Simulation summary

RhIr(BO3)2 [R-3] by DFT (r2SCAN) => cohesive energy with spin-orbit coupling 5.80 eV/atom
LiNbO3-type lithium osmate by DFT (r2SCAN) => cohesive energy with spin-orbit coupling 5.10 eV/atom
NaLi2IrCl6 [R3] by DFT (r2SCAN) => cohesive energy with spin-orbit coupling 3.33 eV/atom
C14H12Cl3N5Os [C2/c, monoclinic] by r2SCAN+rVV10 => cohesive energy with spin-orbit coupling 4.98 eV/atom
NaYW2O8 [I-4] by DFT (r2SCAN) => cohesive energy with spin-orbit coupling 6.33 eV/atom
yttrium tungsten nitride YWN3 [C2/m, monoclinic] by DFT (r2SCAN) => cohesive energy with spin-orbit coupling 6.35 eV/atom
calcium hafnium nitride Ca7HfN6 [Ibam, orthorhombic] by DFT (r2SCAN) => cohesive energy with spin-orbit coupling 4.68 eV/atom
La2PtO4 [I4/mmm] by DFT (r2SCAN) => cohesive energy with spin-orbit coupling 6.23 eV/atom
TaON [I41md] by DFT (r2SCAN) => cohesive energy with spin-orbit coupling 7.15 eV/atom
calcium aluminum tungsten oxide Ca4Al6WO16 [I-43m, cubic] by DFT (r2SCAN) => cohesive energy with spin-orbit coupling 6.24 eV/atom
RbLiOsO4 [I-4] by DFT (r2SCAN) => cohesive energy with spin-orbit coupling 4.57 eV/atom